Compound, Symmetry, Functional, Remark, Result
Zr6C2N, P-31m, SevenNet-0 (machine-learned potential), -, conventional cell volume 154.5 Å³; number of formula units Z 1
BeO, P6222, r2SCAN meta-GGA, -, conventional cell volume 38.76 Å³; number of atoms in the cell 6; volume per atom 6.460 Å³
Ti2Mo2S5Se3, P3m1, GFN1-xTB (tight binding), doubtful: it relaxed to a cell whose proportions differ from the given one's by over 8%, conventional cell volume 220.1 Å³; number of atoms in the cell 12
Ta4CrTe4, Pbam, r2SCAN+rVV10, -, conventional cell volume (Z = 4) 947.9 Å³
B2 RuZr, Pm-3m, DFT (PBEsol), -, conventional cell volume 33.77 Å³; number of atoms in the cell 2
MnY3O, P4/mbm, PET-OMat-S (machine-learned potential), -, conventional cell volume 221.5 Å³; number of atoms in the cell 10; volume per atom 22.15 Å³
Mg2Sc2N, P-3m1, vdW-DF-cx, -, conventional cell volume (Z = 2) 185.2 Å³
Hf3SmCaN5, R3m, r2SCAN meta-GGA, -, conventional cell volume (hexagonal axes) 775.8 Å³; number of atoms in the cell 60; volume per atom 12.93 Å³